When B2 Cd1 F10 Xe1 [P2_1/c, monoclinic] is calculated with r²SCAN+rVV10, the volume is 13.6 Å³ per atom.